Simulation summary

* V4SSe6Te (Cm): PBEsol+DMFT electronic specific heat coefficient 62.30 mJ/(mol K²)
* Al4RuCo5WTi (Pmmm): PBEsol+DMFT electronic specific heat coefficient 44.86 mJ/(mol K²)
* AlVTi2N2 (Imm2): PBEsol+DMFT electronic specific heat coefficient 12.708 mJ/(mol K²)
* Rh3P2 (P-4m2): PBEsol+DMFT electronic specific heat coefficient 5.680 mJ/(mol K²)
* RuNi3Cu4 (Cmm2), +3.38% shear strain between [010] and [100]: PBEsol+DMFT electronic specific heat coefficient 43.768 mJ/(mol K²)
* Pt4Mo (I4/m), (001)-plane biaxial strain: +2.4%: PBEsol+DMFT electronic specific heat coefficient 10.030 mJ/(mol K²)
* titanium monoboride (TiB) (Pnma): PBEsol+DMFT electronic specific heat coefficient 2.672 mJ/(mol K²); vs lab value: Sommerfeld coefficient = 2.96 mJ/(mol K²)
* (100)-oriented SnPtRhSc surface (I-4m2), 4.2 Å thick layer: PBEsol+DMFT electronic specific heat coefficient 3.664 mJ/(mol K²)